| Compound | Space group | Functional | Result |
|---|---|---|---|
| ScAg2Zn6 | Immm, no. 71 | r2SCAN | unscreened Drude plasma energy 5.23 eV; minimum unscreened ħω_p over polarizations 4.89 eV; energy of the lowest plasmon mode 11.39 eV; LSPR quality factor −ε′/ε″ (λ = 633 nm) 0.48; solar absorptance of an opaque sample 30 %; luminous transmittance T_lum for a 10 nm thin film 21 % |
| Fe2Pd | Fd-3m, no. 227 | r2SCAN | unscreened Drude plasma energy 5.89 eV; energy of the lowest plasmon mode 8.88 eV; solar absorptance of an opaque sample 40 %; luminous transmittance T_lum for a 10 nm thin film 20 %; average imaginary part of the interband relative permittivity (800–2500 nm) 21 |